First-principles data

According to SevenNet-l3i5 (machine-learned potential), ScSbO4 (C2/m) has a volume of the conventional unit cell (Z = 4) of 339.8 Å³.
At the r2SCAN+rVV10 level, Dy₂S₃ (No. 167) shows a unit cell volume (hexagonal axes) of 749.4 Å³ and a number of atoms in the cell of 30.
At the GGA-PBEsol level, K2TcFCl5 (I4mm) shows a unit-cell volume (18 atoms) of 430.8 Å³.
At the GGA-PBE level, Mo₂WFe₃Ge₂ (No. 25) shows a cell volume of 111.3 Å³, a number of atoms in the cell of 8 and a volume per atom of 13.92 Å³.